Zr2AgGa3 (space group Cm) | r²SCAN | energy of formation: -0.5 eV/atom
Ni<sub>2</sub>MnTi<sub>3</sub>(PO<sub>4</sub>)<sub>6</sub> (space group R3) | r²SCAN+U | elastic constant (C15): -1.1 GPa
Si–O glass (33.3 at.% Si and 66.7 at.% O), Cl on the O site (Cl<sub>O</sub>) | HSE (remark: this method failed its lab check; a learned potential made the glass; HSE06 spreads holes too much in silica; the carrier often lies away from the defect) | standard deviation over sites of the transition level above valence band (+1/0): 0.20 eV
Sr<sub>2</sub>TeS (space group P4/mmm) | TDDFT on the F centre (PBE0, in an embedded cluster) | mean energy of the F centre's absorption band by TDDFT: 2.40 eV | photon energy of the lowest part of the F centre's band by TDDFT: 2.403 eV | splitting of the F centre's band by TDDFT: 0.00 eV
Sc<sub>6</sub>Mg<sub>7</sub> (space group R-3m) | r²SCAN | interband ε2 (0.5 eV): 92 | interband ε2 (0.75 eV): 46 | interband ε2 (1 eV): 20 | interband ε2 (1.25 eV): 14 | interband ε2 (1.5 eV): 13 | interband ε2 (2 eV): 11
V<sub>6</sub>O<sub>5</sub>F<sub>19</sub> (space group Cm) | r²SCAN+U+rVV10 | elastic constant (C11): 73.2 GPa | elastic constant (C12): 13.3 GPa | elastic constant (C13): 27.6 GPa | elastic constant (C22): 31.4 GPa | elastic constant (C23): 16.1 GPa | elastic constant (C33): 93.6 GPa
La<sub>2</sub>MgZnS<sub>5</sub> (space group Cmc2<sub>1</sub>), temp. 300 K | r²SCAN | frequency below which heat is carried in 100 nm grains (50%): 56 cm-1 | frequency below which heat is carried in 100 nm grains (90%): 138 cm-1
AlN(11-20) with a TiSb<sub>2</sub>(110) overlayer | r²SCAN+rVV10 with HSE06 band edges (remark: this method failed a lab check: a barrier's change between two metals on one substrate) | electron barrier: 2.64 eV | hole barrier: 3.00 eV
K<sub>2</sub>YbNb<sub>6</sub>Cl<sub>18</sub> (space group R-3) | r²SCAN | calculated whole band gap of the insulating spin: 0.78 eV
Be<sub>4</sub>Ni<sub>3</sub>Al<sub>5</sub>O<sub>16</sub> (space group P1) | HSE | calculated least direct gap: 2.18 eV | density: 4.34 g/cm³ | energy above competing phases: 48 meV/atom
C30H30CoN4O10 (space group P-1) | r²SCAN+rVV10 | electrons per atom (filled shells, C 2p): 2.7 | band centre from the valence band top (filled shells, C 2p): -5.67 eV | electrons per atom (filled shells, O 2p): 4.5 | band centre from the valence band top (filled shells, O 2p): -4.71 eV
MgPdZn<sub>11</sub> (space group C2/m) | r²SCAN | states at the Fermi level per eV per atom of its element (Pd 4d): 0.14 | states at the Fermi level per eV per atom of its element (Zn 3d): 0.007